Compound	Space group	Method	Wavelength at the reflectance minimum [nm]	Reflectivity at the dip wavelength [%]
Sc3NbRu4	I4/mmm	r2SCAN meta-GGA	430	49
SrYGa3	Cmcm	r2SCAN meta-GGA	490	38
quaternary Heusler TaFeCoAl	-	r2SCAN meta-GGA	670	45
Sc2HfTiN4	P2/m	r2SCAN meta-GGA	520	10
MgAgGa2	P4/mmm	r2SCAN meta-GGA	670	72
SrRu2Ga2B	P4/mmm	r2SCAN meta-GGA	740	34
Ti4Co3Ni	R-3m	r2SCAN meta-GGA	570	44
neptunium monocarbide	R-3m	r2SCAN meta-GGA	410	32
Ta5Rh4Pd	P4/mmm	r2SCAN meta-GGA	660	53
NbWMo2	P4/mmm	r2SCAN meta-GGA	550	54
PdPtSe4	C2/m	r2SCAN+rVV10	740	56
Mg2AgAu4Al	R-3m	r2SCAN meta-GGA	700	74
Y4RuAg	F-43m	r2SCAN meta-GGA	670	51
Zr6BAs2	P-62m	r2SCAN meta-GGA	420	38
YPd2Sb	Fm-3m	r2SCAN meta-GGA	390	29
CoGa2	Fddd	r2SCAN meta-GGA	570	39
Y5CuSe4	C2/m	r2SCAN meta-GGA	400	18
Mg2TaAlB8	P6/mmm	r2SCAN meta-GGA	410	28
LaScP	P4/nmm	r2SCAN meta-GGA	430	30
BaInBi3	Pmn21	r2SCAN+rVV10	530	49
MnRh5Ir2	I4/mmm	r2SCAN meta-GGA	450	71
Ba3CaMg8	R3m	r2SCAN meta-GGA	480	51
Sr2PbGe2	Cmmm	r2SCAN meta-GGA	580	37
UNH	R-3m	r2SCAN meta-GGA	550	18
TaRh6Be5	Immm	r2SCAN meta-GGA	470	47
LaPd2Au	P4/mmm	r2SCAN meta-GGA	520	41
YTiSi3	P63/mmc	r2SCAN meta-GGA	500	47
Nb2RuPt6	C2/m	r2SCAN meta-GGA	600	59
Sr2NiAl4Ge2	I4/mmm	r2SCAN meta-GGA	400	49
LiNi2P2	I4/mmm	r2SCAN meta-GGA	410	25
PrCu2In	Fm-3m	r2SCAN meta-GGA	400	43
SrNiPN	P4/nmm	r2SCAN meta-GGA	700	13